First-principles data

Task: estimate the r²SCAN result for SrLa2Ge6 (P6/mmm).
Answer: Sr 4d partial density of states at the Fermi level per eV per Sr atom 0.30, La 5d partial density of states at the Fermi level per eV per La atom 0.56, La 4f partial density of states at the Fermi level per eV per La atom 0.17, Ge 4s partial density of states at the Fermi level per eV per Ge atom 0.12 and Ge 4p partial density of states at the Fermi level per eV per Ge atom 0.33

Q: What does r2SCAN+rVV10 give for NiVSe3 (Ama2)?
A: The Ni 3d partial density of states at the Fermi level per eV per Ni atom is 0.89, the V 3d partial density of states at the Fermi level per eV per V atom is 0.71 and the Se 4p partial density of states at the Fermi level per eV per Se atom is 0.44.

Q: What does r²SCAN give for Ta2NbIr (Ama2)?
A: The Ta 5d partial density of states at the Fermi level per eV per Ta atom is 0.32, the Nb 4d partial density of states at the Fermi level per eV per Nb atom is 0.42 and the Ir 5d partial density of states at the Fermi level per eV per Ir atom is 0.23.

Q: What does r²SCAN give for ScAlSi (P-62m)?
A: The Sc 3d partial density of states at the Fermi level per eV per Sc atom is 0.66, the Al 3p partial density of states at the Fermi level per eV per Al atom is 0.14 and the Si 3p partial density of states at the Fermi level per eV per Si atom is 0.19.

Task: estimate the r²SCAN result for Mg3Ag (P63cm).
Answer: Ag 4d partial density of states at the Fermi level per eV per Ag atom 0.019

Q: What does r²SCAN give for Co4Ni15Zn (P4/mmm)?
A: The Co 3d partial density of states at the Fermi level per eV per Co atom is 1.33, the Ni 3d partial density of states at the Fermi level per eV per Ni atom is 0.73 and the Zn 3d partial density of states at the Fermi level per eV per Zn atom is 0.011.

Task: estimate the r²SCAN result for LaZn2Ga4 (Cmmm).
Answer: La 5d partial density of states at the Fermi level per eV per La atom 0.52, La 4f partial density of states at the Fermi level per eV per La atom 0.14, Zn 3d partial density of states at the Fermi level per eV per Zn atom 0.013, Ga 4s partial density of states at the Fermi level per eV per Ga atom 0.076 and Ga 4p partial density of states at the Fermi level per eV per Ga atom 0.29

Task: estimate the r²SCAN result for Ni8Ge2Si (C2/m).
Answer: Ni 3d partial density of states at the Fermi level per eV per Ni atom 0.70, Ge 4s partial density of states at the Fermi level per eV per Ge atom 0.086, Ge 4p partial density of states at the Fermi level per eV per Ge atom 0.29 and Si 3p partial density of states at the Fermi level per eV per Si atom 0.28

Task: estimate the r²SCAN result for NiCuSn4 (P4/mmm).
Answer: Ni 3d partial density of states at the Fermi level per eV per Ni atom 0.48, Cu 3d partial density of states at the Fermi level per eV per Cu atom 0.099, Sn 5s partial density of states at the Fermi level per eV per Sn atom 0.11 and Sn 5p partial density of states at the Fermi level per eV per Sn atom 0.26

Q: What does r²SCAN give for ThIrSi3 (I4mm)?
A: The Th 6d partial density of states at the Fermi level per eV per Th atom is 0.44, the Th 5f partial density of states at the Fermi level per eV per Th atom is 0.30, the Ir 5d partial density of states at the Fermi level per eV per Ir atom is 0.23 and the Si 3p partial density of states at the Fermi level per eV per Si atom is 0.18.

Q: What does r²SCAN give for YCo2B6 (Immm)?
A: The Y 4d partial density of states at the Fermi level per eV per Y atom is 0.13, the Co 3d partial density of states at the Fermi level per eV per Co atom is 0.68 and the B 2p partial density of states at the Fermi level per eV per B atom is 0.13.

Task: estimate the r²SCAN result for TaPd6Ag3 (P21/m).
Answer: Ta 5d partial density of states at the Fermi level per eV per Ta atom 0.85, Pd 4d partial density of states at the Fermi level per eV per Pd atom 0.25 and Ag 4d partial density of states at the Fermi level per eV per Ag atom 0.064